| compound | space group | theory | incompressibility [GPa] |
|---|---|---|---|
| tetragonal Mg₅RhAu₄ | No. 123 | DFT-r2SCAN | 99 |